At the PBEsol, at 300 K with vibrations, on the crystal relaxed again in that level, chromite (FeCr2O4) shows a unit cell volume of 570.6 Å³, a number of atoms in the cell of 56 and a volume per atom of 10.19 Å³.
According to DFT (PBEsol), TaNbAl6 (space group C2/m, No. 12) has a unit cell volume of 249.9 Å³ and a number of formula units Z of 2.
At the PET-OMAD-S (machine-learned potential) level, Hg2Zn2P2BrCl (space group P3m1, No. 156) shows a unit cell volume of 194.2 Å³ and a number of formula units Z of 1.
According to HSE06 hybrid DFT, zinc aluminum telluride (ZnAl2Te4) (space group I-4, No. 82) has a unit cell volume (Z = 2) of 435.3 Å³ and a volume per atom of 31.09 Å³.
At the HISS level, CaTiIr2Ge (space group I-4m2) shows a unit cell volume of 182.1 Å³, a number of formula units Z of 2 and a volume per atom of 18.21 Å³.
At the SevenNet-0 (machine-learned potential) level, YVRu2 (space group P4/mmm, No. 123) shows a unit cell volume of 66.04 Å³ and a number of formula units Z of 1.
According to r2SCAN meta-GGA, AgCuCdSiSe4 (space group I-4, No. 82) has a unit cell volume (Z = 2) of 383.2 Å³.
According to r2SCAN meta-GGA, La3Cu7Si4 (space group C2/m, No. 12) has a unit cell volume (28 atoms) of 485.8 Å³.